First-principles data

At the r2SCANh level, tetragonal GaZnBS4 (I-4) shows a volume of the unit cell (Z = 2) of 250.6 Å³ and a volume per atom of 17.90 Å³.
According to r2SCAN+rVV10, cubic MgY2Te4 (Fd-3m) has a volume of the unit cell of 1945 Å³ and a number of atoms in the cell of 56.
According to DFT (PBEsol), tetragonal Al2GaInP4 (P-4m2) has a volume of the unit cell (8 atoms) of 172.0 Å³.
At the r2SCAN+rVV10 level, cubic PbDy3C (Pm-3m) shows a volume of the unit cell (Z = 1) of 115.9 Å³.
At the DFT (PBEsol) level, tetragonal Tl2La4O (I4/mmm) shows a volume of the unit cell (Z = 2) of 402.2 Å³.
At the HSE06 hybrid DFT level, orthorhombic La2Se3 (Pnma) shows a volume of the unit cell (20 atoms) of 564.0 Å³.
At the DFT (PBEsol) level, orthorhombic RuAg3Yb2Si4 (C222) shows a volume of the unit cell of 346.9 Å³ and a number of atoms in the cell of 20.
At the HSE03 level, tetragonal CuCdOS (P4/nmm) (remark: doubtful: it relaxed to a cell whose proportions differ from the given one's by over 8%) shows a volume of the unit cell of 142.9 Å³ and a number of atoms in the cell of 8.